Al5BiCa5 (#187) / r²SCAN / interband ε_2 at 3 eV 14 / interband ε_2 at 5 eV 5.6
CsI8V2 (#2) / r2SCAN+U+rVV10 / Cs 5p electron count per atom (filled states) 6.0 / band center ε_5p − E_F of occupied Cs states -7.92 eV / V 3d electron count per atom (filled states) 3.6 / band center ε_3d − E_F of occupied V states -1.90 eV / I 5p electron count per atom (filled states) 5.3 / band center ε_5p − E_F of occupied I states -1.94 eV